Calculated properties

Within DFT-r2SCAN, rhombohedral Ag4CaSb2 (R-3m) is found to have a lowest zone-center optical phonon frequency (negative if imaginary) of 45.54 cm⁻¹.
Within r2SCAN+U, monoclinic Cr2Cs6O7 (P21/c) is found to have a number of 5p electrons per cesium atom in filled states of 5.9, an occupied Cs 5p band center relative to the valence band maximum of -9.37 eV, a number of 3d electrons per chromium atom in filled states of 4.0, an occupied Cr 3d band center relative to the valence band maximum of -3.51 eV, a number of 2p electrons per oxygen atom in filled states of 5.1 and an occupied O 2p band center relative to the valence band maximum of -3.30 eV.